Calculated properties

| crystal | space group | theory | result |
|---|---|---|---|
| P63/mmc BN(0001) on R-3m SrUO4(01-12) | - | r2SCAN+rVV10 with HSE06 band edges | valence offset (film less substrate) 0.632 eV; conduction offset (film less substrate) 2.79 eV |
| HfSiO$_4$(101) (I4$_1$/amd) on RbHgF$_3$(110) (Pm$\bar{3}$m) | - | r2SCAN+rVV10 with HSE06 band edges | valence offset (film less substrate) -0.24 eV; conduction offset (film less substrate) 4.82 eV |
| SiO$_2$(001) (P4$_1$2$_1$2) on ZrO$_2$(001) (P4$_2$/nmc) | - | r2SCAN+rVV10 with HSE06 band edges | valence offset (film less substrate) -0.54 eV; conduction offset (film less substrate) 1.33 eV |
| Ni2 O8 Te3 | C2/c | DFT-HSE06 | electronic permittivity 4.13; refractive index 2.03; birefringence 0.207; reflectance below the gap 0.116; electronic polarisability 22.6 Å³ per formula unit |